Calculated properties

| Compound | Symmetry | Method | Remark | Nonlinear optical coefficient d14 [pm/V] |
|---|---|---|---|---|
| HfTi2Pd4Sb4 | I-42m | DFT-r2SCAN | signs depend on the cell's orientation | -52.5 |
| Cd₂TeSe | I4̄2d, No. 122 | DFT-r2SCAN | signs depend on the cell's orientation | -50.9 |